Simulation summary

r2SCAN+U shifted to the HSE06 gap run on K3Ti8O17 [Cm] finished: calculated excess of the optical onset over the energy gap = 0.21 eV, lowest photon energy with direct absorption coefficient α_dir ≥ 10 μm⁻¹ = 1.83 eV, maximum theoretical PV efficiency for a 0.5-micrometer-thick absorber (direct absorption only) = 25.2 %